Simulation summary

When Zn/Te co-doped GaSb (Zn: 10^20.62 cm⁻³, Te: 10^20.3 cm⁻³, growth temperature: 700 °C, anion share: 0.5) is calculated with VASP (PBEsol), the log10 of the p-type carrier density in 1/cm³ is 20.34, the acceptor ionization energy EA is 0.0105 eV and the supersaturation Δμ is -0.0748 eV.
When Cs₄PtCO₃ (space group P6̄m2) is calculated with r2SCAN+rVV10, the formation enthalpy is -1.29 eV/atom.